Compound; Symmetry; Functional; Result
Ba2PtCmO6; Fm-3m; DFT (r2SCAN); "total magnetic moment 6 μB per formula unit; μ_0M_s 0.46 T; spin polarisation at the Fermi level 100 %"
CmMnSbO; P4/nmm; DFT (r2SCAN); total magnetic moment 0.00 μB per formula unit
Ra2ScCmO6; Fm-3m; DFT (r2SCAN); "total magnetic moment 5 μB per formula unit; μ_0M_s 0.37 T; spin polarisation at the Fermi level 100 %"
CmAuAl4Ge2; R-3m; DFT (r2SCAN); "total magnetic moment 7.11 μB per formula unit; μ_0M_s 0.52 T; spin polarisation at the Fermi level 3 %"